Computed values

Co2 Sn5 [C2/c] by r2SCAN -> imaginary dielectric function ε_2 (interband only) at 0.5 eV 55, imaginary dielectric function ε_2 (interband only) at 0.75 eV 39, imaginary dielectric function ε_2 (interband only) at 1 eV 36, imaginary dielectric function ε_2 (interband only) at 1.25 eV 31, imaginary dielectric function ε_2 (interband only) at 1.5 eV 31, imaginary dielectric function ε_2 (interband only) at 2 eV 30
Ge1 Mg2 O4 [Imma], P = 4 GPa by PBEsol -> total (electronic + ionic) dielectric constant 8.4
La2Ir12P7 [P-6] by r2SCAN -> electronic density of states at the Fermi level N(E_F) 0.55 per eV per atom
Ir2 Se2 Y7 [Imm2] by r2SCAN -> plasma frequency 1.44 eV, RMS Fermi velocity 1.92 ×10⁵ m/s, product of resistivity and mean free path 49.6 ×10⁻¹⁶ Ω m², smallest principal plasma frequency 0.90 eV, Drude plasma energy (maximum over directions) 2.06 eV, resistivity scaling figure of merit ρλ for the best axis 27.4 ×10⁻¹⁶ Ω m²
wurtzite-stannite Cu₂HgGeS₄ by r2SCAN -> avg. Bader charge (Cu) 0.55 e, avg. Bader charge (Hg) 0.59 e, avg. Bader charge (Ge) 1.35 e, avg. Bader charge (S) -0.76 e
Ge2 O6 Zr1 [P3̄1m] by r2SCAN -> Zr-site V_zz -4.59 ×10²¹ V/m², EFG asymmetry parameter η at the Zr site 0.00, Zr quadrupolar coupling constant C_Q (absolute value) 19.6 MHz, highest-frequency Zr NQR line 5.87 MHz, Ge-site V_zz 1.48 ×10²¹ V/m², EFG asymmetry parameter η at the Ge site 0.00
Ce1 Cl3 K1 [Pnma] by r2SCAN+U -> cell volume per atom 30.2 Å³/atom
Cd1 O4 V2 [I4₁/a] by r2SCAN+U -> modulus of rigidity (G) 49.8 GPa, modulus of elasticity 136 GPa, Poisson's ratio 0.37, D_calc 5.59 g cm⁻³, bulk modulus of elasticity 173 GPa, A_U 0.84; vs observed: Cd1 O4 V2 (Fd-3m): density = 5500 kg/m³
Zn2TeS [Pna21] by r2SCAN+rVV10 -> D_calc 5.15 g cm⁻³, signed distance to the hull of all other phases (positive above) 36 meV per atom, energy of cohesion 2.95 eV atom⁻¹
Ba3 Cs2 Cu2 S10 Sb2 [P1̄] by PBEsol -> theoretical largest spacing between adjacent energy levels near the Fermi level 1.217 eV, theoretical HOMO-LUMO gap 1.217 eV
Ir1 Pd2 Ru1 [R3m] by r2SCAN -> Ru 4d projected DOS at the Fermi level (states/eV per Ru atom) 1.55, Ir 5d projected DOS at the Fermi level (states/eV per Ir atom) 1.12, Pd 4d projected DOS at the Fermi level (states/eV per Pd atom) 0.86
K3Na2LiTeO6 [Cc] by r2SCAN -> piezoelectric stress coefficient e_33 maximized over crystal orientation 0.73 C m⁻², largest longitudinal piezoelectric modulus d 8.5 pC/N, highest piezoelectric d constant for shear deformation 12.3 pC/N, hydrostatic d coefficient magnitude 3.5 pC/N, maximum longitudinal piezoelectric voltage coefficient 69.8 mV m/N, largest thin-film piezoelectric coefficient e_31,f 0.53 C m⁻²
Zr3SnO8 [P-43m], (111) surface, ending in O over 3 O, from the bulk band edges by r2SCAN -> surface electron affinity (EA) 2.94 eV
Hf1 Pt4 Sb4 Ti2 [Ama2] by HSE06 -> cell volume per atom 21.5 Å³/atom
Rb2LiAlH6 [Fm-3m], (110) surface, 11.3 Å film by PBEsol -> E_vac − E_VBM 4.30 eV
ZrRuPtIn [I-4m2] by r2SCAN -> density of states at the Fermi energy including spin-orbit interaction 0.26 per eV per atom
Sr3ZnON2 [P4/mmm] by r2SCAN -> formation energy -1.36 eV atom⁻¹
Ga1 Mn2 Pt9 [P4/mmm] by r2SCAN -> Mn-site V_zz -0.22 ×10²¹ V/m², EFG asymmetry parameter η at the Mn site 0.00, Mn quadrupolar coupling constant C_Q (absolute value) 1.72 MHz, highest-frequency Mn NQR line 0.515 MHz, Ga-site V_zz -0.25 ×10²¹ V/m², EFG asymmetry parameter η at the Ga site 0.00
Ga1 In2 N4 Y1 [Amm2] by PET-OMat-S (machine-learned potential) -> G_Hill 47.91 GPa, aggregate Young's modulus Y (VRH) 126.5 GPa, Poisson's ratio (Voigt–Reuss–Hill average) 0.320, speed of sound (longitudinal, polycrystalline) 5.534 km s⁻¹, transverse wave speed c_T in a polycrystalline solid 2.848 km s⁻¹, Debye temperature (elastic) 379.9 K
Ga2 Mg3 Sn1 [P4/mmm] by r2SCAN -> 11 component of the elastic stiffness tensor in Voigt notation 79.3 GPa, 12 component of the elastic stiffness tensor in Voigt notation 29.7 GPa, 13 component of the elastic stiffness tensor in Voigt notation 43.8 GPa, 33 component of the elastic stiffness tensor in Voigt notation 79.5 GPa, 44 component of the elastic stiffness tensor in Voigt notation 13.6 GPa, 66 component of the elastic stiffness tensor in Voigt notation 19.1 GPa
C₂₀H₁₈N₂O₆ [P1̄] by r2SCAN+rVV10 -> B/G ratio 2.00, longitudinal wave speed c_L 3.93 km s⁻¹, shear wave velocity 2.15 km s⁻¹, average elastic wave velocity v_m 2.40 km s⁻¹, Debye temperature T_D 345 K, lower limit of lattice thermal conductivity 1.1 W/(m K)
B4 Bi1 Cr3 O12 [R32] by r2SCAN+U -> magnetization 0.53 T
Ca2 Cr1 N2 [C2/m] by r2SCAN -> B/G ratio 1.75, longitudinal wave speed c_L 6.72 km s⁻¹, shear wave velocity 3.83 km s⁻¹, average elastic wave velocity v_m 4.26 km s⁻¹, Debye temperature T_D 508 K, lower limit of lattice thermal conductivity 1.3 W/(m K)
Ba3 Mg1 O9 Pt2 [P6₃/mmc], at T = 300 K by r2SCAN -> 50% thermal conductivity accumulation frequency at 100 nm grain size 55 1/cm, 90% thermal conductivity accumulation frequency at 100 nm grain size 174 1/cm
K3CoBr6 [P21/c] by r2SCAN+U+rVV10 -> magnetic moment per atom 0.00 μ_B/atom
LiTaS3 [C2/m] by r2SCAN shifted to the HSE06 gap -> theoretical absorption onset energy minus bandgap 0.09 eV, energy at which direct absorption first reaches 10 per micrometre 1.98 eV, α_direct at λ = 589 nm 17 per μm, ideal solar cell efficiency for a 0.5 μm thick absorber with direct absorption only 24.4 %
YPt7Si2 [I4/mmm] by r2SCAN -> absorption cross section per unit volume of a small sphere in water from 400 to 700 nm 12 μm²/μm³, absorption cross section per unit volume of a small sphere in water from 700 to 1350 nm 5.4 μm²/μm³
TlAgMnCl6 [P312] by r2SCAN+U+rVV10 -> theoretical energy band gap 0.22 eV
Co1 Cr1 [Pm3̄m] by PBEsol (remark: doubtful) -> cell volume per atom 11.1 Å³/atom
Nb1 Pt1 Ti2 [P4₂/mmc] by r2SCAN -> cell volume per atom 16.4 Å³/atom
Nb(PF6)F4 [P-1] by r2SCAN+rVV10 shifted to the HSE06 gap -> refractive index extrapolated to infinite wavelength 1.48, electronic part of the relative permittivity (ε_el) 2.20, n at 589 nm 1.49, optical birefringence (λ → ∞) 0.037, birefringence Δn at 589 nm 0.039, reciprocal dispersive power 69
In0.1875Al0.8125As/Al0.6875Ga0.3125As on In0.1875Al0.8125As(001) by HSE06 + spin-orbit coupling -> E_c(second layer) - E_c(first layer) -0.00822 eV, E_v(first layer) - E_v(second layer) -0.128 eV, theoretical band gap of the first layer 1.97 eV, theoretical band gap of the second layer 1.83 eV